Calculated properties

[r2SCAN meta-GGA] Nb5Ga2C4 (P63/mmc): net magnetic moment μ = 0.00 μB per atom
[r2SCAN meta-GGA] Sc6Mn2Sb (Immm): per-atom electron population of the occupied Sc(3d) states = 1.9, scandium 3d band centre (filled states only, Fermi level at zero) = -1.22 eV, per-atom electron population of the occupied Mn(3d) states = 5.7, manganese 3d band centre (filled states only, Fermi level at zero) = -2.64 eV, per-atom electron population of the occupied Sb(5s) states = 1.6, antimony 5s band centre (filled states only, Fermi level at zero) = -10.16 eV
[r2SCAN meta-GGA] Sc2WCo5B2 (P4/mbm): product of resistivity and electron mean free path along the least favourable axis = 48.1 ×10⁻¹⁶ Ω m², transport spin polarization = 82 %
[AM05] orthorhombic iron disilicide: net magnetic moment μ = 0.00 μB per atom